orthorhombic CClF₃ (Cmc2₁)
functional: r²SCAN+rVV10 shifted to the HSE06 gap
E_onset (direct absorption, α = 1/μm): 8.50 eV
calculated absorption onset energy minus bandgap: 0.10 eV
E_onset (direct absorption, α = 10/μm): 8.78 eV
linear absorption coefficient (direct transitions, 589 nm): 0.00 per μm
ideal solar cell efficiency η (thickness L = 0.5 μm, direct absorption): 0.0 %

monoclinic C₁₀H₈MnO₆ (C2/c)
functional: r²SCAN+rVV10 shifted to the HSE06 gap
E_onset (direct absorption, α = 1/μm): 3.36 eV
calculated absorption onset energy minus bandgap: 0.02 eV
E_onset (direct absorption, α = 10/μm): 3.38 eV
linear absorption coefficient (direct transitions, 589 nm): 0.00 per μm
ideal solar cell efficiency η (thickness L = 0.5 μm, direct absorption): 1.8 %

monoclinic NaTi₂O₂(AsO₄) (C2/c)
functional: r²SCAN shifted to the HSE06 gap
E_onset (direct absorption, α = 1/μm): 4.46 eV
calculated absorption onset energy minus bandgap: 0.19 eV
E_onset (direct absorption, α = 10/μm): 4.61 eV
linear absorption coefficient (direct transitions, 589 nm): 0.00 per μm
ideal solar cell efficiency η (thickness L = 0.5 μm, direct absorption): 0.0 %

rhombohedral CaCd₂NpO₆ (R3)
functional: r²SCAN shifted to the HSE06 gap
E_onset (direct absorption, α = 1/μm): 4.61 eV
calculated absorption onset energy minus bandgap: 0.80 eV
E_onset (direct absorption, α = 10/μm): 4.74 eV
linear absorption coefficient (direct transitions, 589 nm): 0.00 per μm
ideal solar cell efficiency η (thickness L = 0.5 μm, direct absorption): 0.0 %